Simulation summary

| Compound | Symmetry | Functional | mh* (harmonic average over directions) [m_0] |
|---|---|---|---|
| trigonal PbCd2S3 | P3m1 | N12 | 1.610 |